Computed values

At the r2SCAN level, trigonal BaAl2H2 (space group P-3m1, no. 164) shows a unit cell volume (Z = 1) of 93.60 Å³. According to LAK, rock-salt SnTe (space group Fm-3m) has a volume of the unit cell of 279.5 Å³ and a number of formula units Z of 4. At the r2SCAN+rVV10 level, LiInSnTe4 (space group I-4) shows a cell volume (Z = 2) of 487.2 Å³. At the r2SCAN level, VTa5C6 (space group C2/m) shows a cell volume V of 260.5 Å³, a number of atoms in the cell of 24 and a volume per atom of 10.85 Å³.